VSbSe (#12) by r2SCAN -> energy width of the spin-wave spectrum 355 meV, minimum spin-wave velocity 12 km/s